Computed values

CaC2-type yttrium dicarbide | PBEsol | density of states within about 0.2 eV of the Fermi energy: 0.248 states/eV per atom | average band velocity magnitude at E_F: 9.517 10⁵ m/s
V5W4Nb (P4/mmm, no. 123), on the lattice of NbW4Mo5 | r2SCAN | density of states within about 0.2 eV of the Fermi energy: 1.105 states/eV per atom
Ni2Ce2Mg (P4/mbm, no. 127) | PBEsol+SOC | density of states within about 0.2 eV of the Fermi energy: 1.956 states/eV per atom
3C-silver, -0.75% biaxial strain in the (110) plane | MS-B86bl | density of states within about 0.2 eV of the Fermi energy: 0.262 states/eV per atom | average band velocity magnitude at E_F: 14.34 10⁵ m/s | strain energy: 0.786 meV per atom | mean in-plane stress σ_∥ (positive = tensile): -1.196 GPa
NbRhPtCu (I-4m2) | rMS-RPBEl | density of states within about 0.2 eV of the Fermi energy: 0.410 states/eV per atom | average band velocity magnitude at E_F: 5.763 10⁵ m/s
Al7Ag (P-1, no. 2) | HSE06 | density of states within about 0.2 eV of the Fermi energy: 0.339 states/eV per atom
YPdZnGe2 (I-4m2) | BEEF-vdW | density of states within about 0.2 eV of the Fermi energy: 0.222 states/eV per atom
AgZr2Hf (P4/mmm, no. 123) | LAK | density of states within about 0.2 eV of the Fermi energy: 0.756 states/eV per atom | average band velocity magnitude at E_F: 2.804 10⁵ m/s
In2BSbAs2 (Imm2, no. 44), +1% uniaxial strain along [100] | HSE06 | density of states within about 0.2 eV of the Fermi energy: 0.043 states/eV per atom
TaYGe (P4/nmm, no. 129), on the lattice of YZrGe | vdW-DF-cx | density of states within about 0.2 eV of the Fermi energy: 0.972 states/eV per atom
NiAuO2 (C2/c, no. 15) | AM05 | density of states within about 0.2 eV of the Fermi energy: 0.507 states/eV per atom | spin polarization near the Fermi level: 5.22 % | highest spin magnetic moment among all atomic sites: 0.576 μB
CrB-type vanadium monoboride (Cmcm, no. 63), -1.6% uniaxial strain along [010] | MN12-L | density of states within about 0.2 eV of the Fermi energy: 0.270 states/eV per atom | average band velocity magnitude at E_F: 4.078 10⁵ m/s
Al5Rh4Nb (P4/mmm, no. 123), on the lattice of NbNi4Al5 | SCAN | density of states within about 0.2 eV of the Fermi energy: 0.254 states/eV per atom
InCuAgSc (F-43m, no. 216), +2% biaxial strain in the (001) plane | SG4 | density of states within about 0.2 eV of the Fermi energy: 0.380 states/eV per atom | average band velocity magnitude at E_F: 5.853 10⁵ m/s | strain energy: 3.776 meV per atom | mean in-plane stress σ_∥ (positive = tensile): 1.656 GPa
AgNaK2F6 (Fm-3m, no. 225) | WC (remark: doubtful: a missing or small moment may come from starting with too little spin, or none) | density of states within about 0.2 eV of the Fermi energy: 0.894 states/eV per atom
Sc6C2N (C2/m) | rSCAN | density of states within about 0.2 eV of the Fermi energy: 0.471 states/eV per atom